Computed values

1. Ba2Hg2AsSbF2 [P4mm, #99]: DFT-PBEsol cell volume V 189.3 Å³, number of atoms in the cell 8
2. TiC [P63mc]: DFT-PBEsol unit cell volume (Z = 4) 92.09 Å³
3. CrCoCl3Br3 [R3, #146]: rev-vdW-DF2 unit-cell volume (hexagonal axes) 550.8 Å³, number of atoms in the cell 24
4. Zr4Ti2WBi [Amm2]: DFT-HSE06 unit cell volume 331.4 Å³, number of formula units Z 2
5. HfOF2 [I4122]: r²SCAN+rVV10 unit cell volume (Z = 8) 656.6 Å³, volume per atom 20.52 Å³
6. Cu2SnO3 [P-1, #2]: DFT-r2SCAN volume of the unit cell (12 atoms) 161.8 Å³, volume per atom 13.48 Å³
7. CaNiPN [P4/nmm, #129]: DFT-PBEsol conventional cell volume 105.8 Å³, number of formula units Z 2
8. Al4PAs2Sb [P-4m2]: GFN1-xTB (tight binding) unit cell volume 179.1 Å³, number of formula units Z 1
9. RhCu2 [C2/m]: MS1 volume of the unit cell 146.3 Å³, number of atoms in the cell 12, volume per atom 12.20 Å³
10. RaCa3Ti4O12 [P4/mmm, #123]: r²SCANh conventional cell volume 236.2 Å³, number of formula units Z 1
11. ZrIn2 [I4_1/amd, #141]: DFT-r2SCAN volume of the conventional unit cell 531.4 Å³, number of atoms in the cell 24
12. Ta6AgAu3 [Amm2, #38]: PET-OMat-S (machine-learned potential) cell volume 357.1 Å³, number of formula units Z 2
13. Cs2Ag3HfF12 [C2, #5]: DFT-r2SCAN unit cell volume (36 atoms) 701.3 Å³
14. ScAgZnAl [F-43m, #216]: DFT (LDA) cell volume V (16 atoms) 255.7 Å³
15. ScAl2Si [I-4m2, #119]: DFT-PBEsol unit-cell volume (8 atoms) 129.5 Å³
16. Sc2PdPt [Fm-3m, #225]: DFT-r2SCAN cell volume (16 atoms) 283.8 Å³, volume per atom 17.74 Å³
17. tr6-CaGe2: DFT-r2SCAN conventional cell volume (hexagonal axes, Z = 6) 422.0 Å³
18. C15H20N4 [C2/m]: r²SCAN+rVV10 unit cell volume (156 atoms) 1150 Å³
19. Ta2WRe [P4/nmm, #129]: DFT-r2SCAN cell volume 131.9 Å³, number of formula units Z 2, volume per atom 16.49 Å³
20. Y4Zr3O12 [P-1, #2]: DFT-r2SCAN unit-cell volume 251.9 Å³, number of atoms in the cell 19, volume per atom 13.26 Å³
21. Ba2YAgO4 [P4/mmm, #123]: DFT-r2SCAN unit cell volume (Z = 1) 161.1 Å³
22. RuN2 [Pnnm, #58]: DFT-HSE06 unit cell volume 52.84 Å³, number of formula units Z 2
23. AlSb: DFT-PBEsol unit cell volume 233.2 Å³, number of formula units Z 4, volume per atom 29.16 Å³
24. AgAuS [Cmme, #67]: r²SCAN+rVV10 volume of the conventional unit cell (Z = 4) 268.3 Å³, volume per atom 22.36 Å³
25. TiSn2O6 [Cmm2]: DFT-HSE06 unit cell volume 414.7 Å³, number of formula units Z 4
26. wurtzite MgS [P6_3mc, #186]: AM05 conventional cell volume 90.94 Å³, number of formula units Z 2
27. La2ReO5 [P4/n, #85]: DFT-PBEsol volume of the unit cell 458.6 Å³, number of atoms in the cell 32
28. FeCo3Al2 [P4/mmm, #123]: WC unit cell volume 68.09 Å³, number of atoms in the cell 6
29. TaPb2CGe2 [I-4m2, #119]: GAM conventional cell volume (12 atoms) 297.5 Å³, volume per atom 24.79 Å³
30. Mg5Y [P6/mmm, #191]: MEAM (force field) unit cell volume 153.0 Å³, number of atoms in the cell 6
31. Ag2CaBr4 [C2/m]: vdW-DF unit cell volume 458.3 Å³, number of atoms in the cell 14
32. FeV2O4 [Fd-3m, #227]: LAK unit cell volume (56 atoms) 608.7 Å³